Simulation summary

ScFeBi₂O₆ (P2₁) by r2SCAN meta-GGA → total magnetic moment 0.00 μB/formula unit
Ti₂ZrB₄C (R-3m) by r2SCAN meta-GGA → total magnetic moment 0.00 μB per formula unit
GaScO₃ (C2/m) by r2SCAN meta-GGA → total spin moment 0.00 μB/formula unit
K2HfI6 (I4/m) by r²SCAN+rVV10 → magnetic moment per formula unit 0.00 μB